First-principles data

La3O24Y13 (#1) | r2SCAN | electronic permittivity: 3.82 | ionic permittivity: 9.93 | refractive index: 1.95 | birefringence: 0.002 | reflectance below the gap: 0.104 | electronic polarisability: 71.9 Å³ per formula unit
O8TiZr3 (#121) | r2SCAN | electronic permittivity: 5.25 | ionic permittivity: 33.2 | refractive index: 2.29 | birefringence: 0.142 | reflectance below the gap: 0.154 | electronic polarisability: 18.6 Å³ per formula unit
Al2As3K3 (#11) | HSE06 | electronic permittivity: 5.96 | refractive index: 2.44 | birefringence: 0.368 | reflectance below the gap: 0.175 | electronic polarisability: 32.4 Å³ per formula unit
La3O2F5 (Pnma) | HSE06 | electronic permittivity: 2.94 | refractive index: 1.71 | birefringence: 0.043 | reflectance below the gap: 0.069 | electronic polarisability: 14.5 Å³ per formula unit